Simulation summary

lead titanate/strontium stannate heterostructure, (001) orientation, at the in-plane lattice constant of SrSnO3 by a dielectric-dependent hybrid+SOC => E_v(PbTiO3) - E_v(SrSnO3) 1.81 eV, calculated energy gap of PbTiO3 2.29 eV, calculated energy gap of SrSnO3 4.28 eV
In0.125Al0.875N/Al0.0625Ga0.9375N on GaN(0001) by HSE06+SOC (remark: this method failed a lab check: barrier for holes) => E_v(In0.125Al0.875N) - E_v(Al0.0625Ga0.9375N) -0.416 eV
Ga0.75Al0.25N/Ga0.3125Al0.6875N heterostructure, (0001) orientation, at the in-plane lattice constant of AlN by HSE06+SOC (remark: this method failed a lab check: barrier for holes) => E_v(Ga0.75Al0.25N) - E_v(Ga0.3125Al0.6875N) 0.371 eV
lanthanum scandate/LaSc0.25Ga0.75O3 heterostructure, (001) orientation, at the in-plane lattice constant of LaSc0.25Ga0.75O3 by a dielectric-dependent hybrid+SOC => E_v(LaScO3) - E_v(LaSc0.25Ga0.75O3) 0.066 eV, calculated energy gap of LaScO3 6.212 eV, calculated energy gap of LaSc0.25Ga0.75O3 6.467 eV
Al0.6875In0.3125P/Ge0.875Si0.125 heterostructure, (110) orientation, at the in-plane lattice constant of Ge by HSE06+SOC => E_v(Al0.6875In0.3125P) - E_v(Ge0.875Si0.125) -1.351 eV, calculated energy gap of Al0.6875In0.3125P 2.173 eV, calculated energy gap of Ge0.875Si0.125 0.767 eV
β-Al1.25In0.5Ga0.25O3/β-Al0.25Ga1.75O3 on β-Al0.25Ga1.75O3(010) by a dielectric-dependent hybrid+SOC (remark: this method failed a lab check: barrier for holes) => E_v(β-Al1.25In0.5Ga0.25O3) - E_v(β-Al0.25Ga1.75O3) -0.155 eV
lead titanate/calcium hafnate heterostructure, (001) orientation, at the in-plane lattice constant of SrTiO3 by a dielectric-dependent hybrid+SOC => E_v(PbTiO3) - E_v(CaHfO3) 1.43 eV, calculated energy gap of PbTiO3 2.41 eV, calculated energy gap of CaHfO3 6.71 eV
gallium nitride/aluminum nitride heterostructure, (0001) orientation, at the in-plane lattice constant of Al0.5Ga0.5N by HSE06+SOC (remark: this method failed a lab check: barrier for holes) => E_v(GaN) - E_v(AlN) 0.682 eV; vs expt.: the interface of AlN with GaN: valence band offset = 0.8 eV (GaN's edge is the higher, on SiC or Al2O3 substrate, in-situ XPS)
Ga0.1875Al0.8125N/In0.125Al0.75Ga0.125N heterostructure, (0001) orientation, at the in-plane lattice constant of Al0.5625Ga0.4375N by HSE06+SOC (remark: this method failed a lab check: barrier for holes) => E_v(Ga0.1875Al0.8125N) - E_v(In0.125Al0.75Ga0.125N) -0.224 eV
La0.5Bi0.5Al0.75Y0.25O3/lanthanum aluminate heterostructure, (001) orientation, at the in-plane lattice constant of LaAlO3 by a dielectric-dependent hybrid+SOC => E_v(La0.5Bi0.5Al0.75Y0.25O3) - E_v(LaAlO3) 1.000 eV, calculated energy gap of La0.5Bi0.5Al0.75Y0.25O3 3.599 eV, calculated energy gap of LaAlO3 5.680 eV
PbZr0.25Sn0.75O3/BaZrO3 on BaSn0.75Ti0.25O3(001) by a dielectric-dependent hybrid+SOC => E_v(PbZr0.25Sn0.75O3) - E_v(BaZrO3) 0.803 eV, calculated energy gap of PbZr0.25Sn0.75O3 3.689 eV, calculated energy gap of BaZrO3 5.294 eV
gallium arsenide/GaSb0.1875P0.8125 heterostructure, (001) orientation, at the in-plane lattice constant of GaAs by HSE06+SOC => E_v(GaAs) - E_v(GaSb0.1875P0.8125) -0.00869 eV, calculated energy gap of GaAs 1.30 eV, calculated energy gap of GaSb0.1875P0.8125 1.46 eV
Al0.5625Ga0.4375As0.8125Sb0.1875/Ge on Ge(110) by HSE06+SOC => E_v(Al0.5625Ga0.4375As0.8125Sb0.1875) - E_v(Ge) -0.624 eV, calculated energy gap of Al0.5625Ga0.4375As0.8125Sb0.1875 1.473 eV, calculated energy gap of Ge 0.716 eV
YSc0.25Lu0.75O3/LaAl0.5Sc0.5O3 on LaAl0.5Sc0.5O3(001) by a dielectric-dependent hybrid+SOC => E_v(YSc0.25Lu0.75O3) - E_v(LaAl0.5Sc0.5O3) 0.585 eV, calculated energy gap of YSc0.25Lu0.75O3 6.35 eV, calculated energy gap of LaAl0.5Sc0.5O3 6.40 eV
In0.3125Al0.6875As0.3125P0.6875/gallium arsenide heterostructure, (110) orientation, at the in-plane lattice constant of GaAs by HSE06+SOC => E_v(In0.3125Al0.6875As0.3125P0.6875) - E_v(GaAs) -0.675 eV, calculated energy gap of In0.3125Al0.6875As0.3125P0.6875 2.044 eV, calculated energy gap of GaAs 1.304 eV
PbTi0.75Zr0.25O3/Na0.5K0.5TaO3 heterostructure, (001) orientation, at the in-plane lattice constant of SrTiO3 by a dielectric-dependent hybrid+SOC => E_v(PbTi0.75Zr0.25O3) - E_v(Na0.5K0.5TaO3) 1.308 eV, calculated energy gap of PbTi0.75Zr0.25O3 2.437 eV, calculated energy gap of Na0.5K0.5TaO3 4.009 eV
Ga0.3125Al0.6875As/magnesium sulfide heterostructure, (110) orientation, at the in-plane lattice constant of Ge by HSE06+SOC => E_v(Ga0.3125Al0.6875As) - E_v(MgS) 2.484 eV, calculated energy gap of Ga0.3125Al0.6875As 1.948 eV, calculated energy gap of MgS 4.534 eV
gallium nitride/In0.0625Al0.1875Ga0.75N heterostructure, (0001) orientation, at the in-plane lattice constant of GaN by HSE06+SOC (remark: this method failed a lab check: barrier for holes) => E_v(GaN) - E_v(In0.0625Al0.1875Ga0.75N) 0.043 eV
Al0.3125Ga0.6875As0.5625P0.4375/In0.4375Al0.5625P on GaAs(001) by HSE06+SOC => E_v(Al0.3125Ga0.6875As0.5625P0.4375) - E_v(In0.4375Al0.5625P) 0.499 eV, calculated energy gap of Al0.3125Ga0.6875As0.5625P0.4375 1.852 eV, calculated energy gap of In0.4375Al0.5625P 2.177 eV
In0.5625Ga0.4375P0.375Sb0.625/gallium antimonide heterostructure, (001) orientation, at the in-plane lattice constant of GaSb by HSE06+SOC => E_v(In0.5625Ga0.4375P0.375Sb0.625) - E_v(GaSb) -0.236 eV, calculated energy gap of GaSb 0.589 eV
β-Al0.75Ga1.25O3/β-Al0.25Ga1.75O3 on β-AlGaO3(010) by a dielectric-dependent hybrid+SOC (remark: this method failed a lab check: barrier for holes) => E_v(β-Al0.75Ga1.25O3) - E_v(β-Al0.25Ga1.75O3) -0.012 eV
K0.5Na0.5Nb0.5Sb0.5O3/strontium hafnate heterostructure, (001) orientation, at the in-plane lattice constant of La0.5Y0.5ScO3 by a dielectric-dependent hybrid+SOC => E_v(K0.5Na0.5Nb0.5Sb0.5O3) - E_v(SrHfO3) 0.011 eV, calculated energy gap of K0.5Na0.5Nb0.5Sb0.5O3 4.564 eV, calculated energy gap of SrHfO3 6.319 eV
lanthanum lutetium oxide/lead zirconate heterostructure, (001) orientation, at the in-plane lattice constant of PbZrO3 by a dielectric-dependent hybrid+SOC => E_v(LaLuO3) - E_v(PbZrO3) -0.395 eV, calculated energy gap of LaLuO3 6.609 eV, calculated energy gap of PbZrO3 3.495 eV
gallium arsenide/In0.25Al0.75As0.25P0.75 heterostructure, (001) orientation, at the in-plane lattice constant of GaAs by HSE06+SOC => E_v(GaAs) - E_v(In0.25Al0.75As0.25P0.75) 0.696 eV, calculated energy gap of GaAs 1.30 eV, calculated energy gap of In0.25Al0.75As0.25P0.75 2.00 eV